Simulation summary

When Ni2O(SO4) [C2/m] is calculated with r2SCAN+U, the linear pressure coefficient of E_g is -14.0 meV/GPa, the calculated volume deformation potential of the band gap a_V is 0.85 eV, the calculated derivative of the smallest direct gap with respect to ln V is 0.88 eV, the volume scaling exponent of the magnetic moment is 0.00 and the K is 61.1 GPa.
When GaInBa2 [Amm2] is calculated with r2SCAN, the Ba 5d PDOS at E_F (states/eV/Ba atom) is 0.72, the In 5s PDOS at E_F (states/eV/In atom) is 0.029, the In 5p PDOS at E_F (states/eV/In atom) is 0.75, the Ga 4s PDOS at E_F (states/eV/Ga atom) is 0.025 and the Ga 4p PDOS at E_F (states/eV/Ga atom) is 0.82.
When N on O's site next to N on O's site in cubic Sc2O3 [Ia-3] is calculated with r2SCAN, the transition level ε(3+/2+) measured from the VBM is 0.98 eV, the transition level ε(2+/+) measured from the VBM is 1.99 eV and the transition level ε(+/2-) measured from the VBM is 2.35 eV.
When Zn3CdFr2F12 [R-3m] is calculated with HSE06, the calculated bandgap energy is 0.00 eV.
We ran r2SCAN on KB3CN2 [Amm2] and found that its bulk modulus B is 102 GPa.
We ran r2SCAN on Cr3Mg2YS8 [R-3m] (at 600 K) and found that its third- to second-order force ratio F_3/F_2 in percent at classical thermal displacements is 24, its percentage contribution of four-phonon processes to the scattering of heat-carrying phonons is 11 and its coherences' conductivity κ_C as a percentage of total lattice thermal conductivity is 7.
When Pd5Ca2Si3 [Ibam] is calculated with r2SCAN, the average net Bader charge per Ca atom is 1.46 e, the average net Bader charge per Pd atom is -0.93 e and the average net Bader charge per Si atom is 0.58 e.
We ran HSEsol on Mn3Sn [P63/mmc] and found that its enthalpy of formation is -0.07 eV per atom.
We ran r2SCAN on Ga3MgLa [Cmcm] and found that its spectral position of the reflectivity minimum is 580 nm and its reflectivity at the bottom of the spectral dip is 47 %.
We ran r2SCAN on PtY3Na3O8 [R-3m] and found that its r²SCAN energy gap without spin-orbit interaction is 2.25 eV.
When WBaTeO5F2 [P2_1/c] (at 300 K) is calculated with r2SCAN, the lattice thermal conductivity (k_L) is 1.1 W m-1 K-1, the isotopically pure lattice thermal conductivity is 1.1 W m-1 K-1, the lattice thermal conductivity at a crystallite size of 100 nm is 0.99 W m-1 K-1, the lattice component of thermal diffusivity is 0.50 mm²/s, the volumetric specific heat at constant volume is 2.15 MJ/(m³ K) and the heat-capacity-weighted anharmonic linewidth (% of frequency) is 4.1.
When MoPb2RbF8 [P2/m] is calculated with r2SCAN+U shifted to the HSE06 gap, the index of refraction at 34° to the a-axis for a wavelength of 589 nm is 1.74, the principal index of refraction at λ = 589 nm with vibration direction 41° from c is 1.78 and the refractive index along the b axis at 589 nm is 1.78.
We ran r2SCAN + SOC on electron transport in WTiCaO6 [P-31c] (remark: The electrons are so heavy that they may hop rather than move in bands, which the calculation assumes) and found that its absolute Seebeck coefficient S(T = 900 K) at doping level N = 1e+18 cm⁻³ is -925 uV/K, its absolute Seebeck coefficient S(T = 900 K) at doping level N = 1e+19 cm⁻³ is -727 uV/K, its absolute Seebeck coefficient S(T = 900 K) at doping level N = 1e+20 cm⁻³ is -529 uV/K and its absolute Seebeck coefficient S(T = 900 K) at doping level N = 1e+21 cm⁻³ is -330 uV/K.
When BiSn3V12 [Pmmm] is calculated with r2SCAN, the mean V Bader volume is 13.0 Å3, the mean Sn Bader volume is 22.1 Å3 and the mean Bi Bader volume is 24.3 Å3.
When MnTe(10-10) grown on ZrSiO4(100) is calculated with r2SCAN+rVV10, the ideal work of separation is 0.32 J m-2, the minimum distance across the interface d_min is 2.09 Å and the dipole potential step across the interface is 0.59 eV.
When a neutral Au vacancy in Rh5AuIn4 [P4/mmm] (40-atom cell) is calculated with r2SCAN, the average displacement of first-nearest-neighbor atoms away from the defect site is -0.066 Å and the greatest distance moved by any host atom is 0.127 Å.
When a Li substitutional on Sr in SnSrSi3O9 [P-6c2] (in the growth that favours it most) is calculated with r2SCAN with HSE06 band edges (remark: further charges may be stable), the ΔE_f(q = 0) with the Fermi energy at the VBM is 2.50 eV and the ΔE_f(q = -1) with the Fermi energy at the VBM is 4.18 eV.
We ran r2SCAN+rVV10 on ZrGaTlBr6 [P-31c] and found that its principal component of the electric field gradient at the zirconium site is -0.048 ×10²¹ V/m², its asymmetry parameter of the electric field gradient at Zr is 0.00, its magnitude of the Zr quadrupole coupling constant is 0.206 MHz, its highest nuclear quadrupole resonance frequency of zirconium is 0.062 MHz, its principal component of the electric field gradient at the bromine site is -11.7 ×10²¹ V/m² and its asymmetry parameter of the electric field gradient at Br is 0.94.
When YVO4(100)/TlInTe2(110) is calculated with r2SCAN+rVV10 with HSE06 band edges, the valence band lineup (YVO4 measured from TlInTe2) is -3.98 eV and the conduction band lineup (YVO4 measured from TlInTe2) is -0.442 eV.
We ran r2SCAN+U on VCoMg30O32 [P4/mmm] and found that its magnetization M is 0.00 μB/atom.
We ran r2SCAN on GaAuY4O [Cmcm] and found that its Y 4d PDOS at E_F (states/eV/Y atom) is 0.15, its Au 5d PDOS at E_F (states/eV/Au atom) is 0.013, its Ga 4s PDOS at E_F (states/eV/Ga atom) is 0.002, its Ga 4p PDOS at E_F (states/eV/Ga atom) is 0.090 and its O 2p PDOS at E_F (states/eV/O atom) is 0.006.
When Pt5SSe8Te [P3m1] (+2% biaxial strain in the (0001) plane) is calculated with r2SCAN-L, the calculated bandgap energy is 0.00 eV.
We ran LC-ωPBE on V4Ba2Te3O18 [C2/c] (on the r2SCAN structure) and found that its calculated smallest valence-to-conduction band separation at the same k-point is 9.49 eV.
When Pb2VO(PO4)2 [P21/c] is calculated with r2SCAN+U, the principal component of the electric field gradient at the vanadium site is 6.66 ×10²¹ V/m², the asymmetry parameter of the electric field gradient at V is 0.13, the magnitude of the V quadrupole coupling constant is 8.37 MHz and the highest nuclear quadrupole resonance frequency of vanadium is 1.79 MHz.